First-principles data

Within r2SCAN meta-GGA, orthorhombic Ir₂SrB₂ (No. 70) is found to have a unit cell volume of 611.5 Å³ and a number of formula units Z of 8.